Simulation summary

## Zr2TiS6 in C2/m
r²SCAN+rVV10 results
remark: without LO-TO splitting
highest zone-center phonon frequency: 352 cm⁻¹

## LaBiSb2 in P4/mmm
r²SCAN+rVV10 results
bulk modulus: 61 GPa

## Ruddlesden–Popper Cs2SnI2Cl2 in I4/mmm, holes
HSE06 + spin-orbit coupling results
Seebeck coefficient at 600 K (doping 1e+18 per cm³): 490 μV/K
Seebeck coefficient at 600 K (doping 1e+19 per cm³): 292 μV/K
Seebeck coefficient at 600 K (doping 1e+20 per cm³): 102 μV/K

## InVCl4 in C2/c
r²SCAN+U+rVV10 results
magnetisation: 0.15 T

## Mg3Ta2O8 in Cmce, at 300 K
r2SCAN results
frequency below which heat is carried (50%): 58 cm-1
frequency below which heat is carried (90%): 141 cm-1

## LiY4S5 in I4/m
r2SCAN results
resistivity times mean free path along worst axis: 25.3 ×10⁻¹⁶ Ω m²

## Ta2Nb3HfC6 in P3m1
r2SCAN results
resistivity at 300 K: 32 μΩ cm

## Ca(AsF6)F in P-1
HSE06 results
calculated least direct gap: 7.39 eV
calculated band gap with spin-orbit coupling: 7.39 eV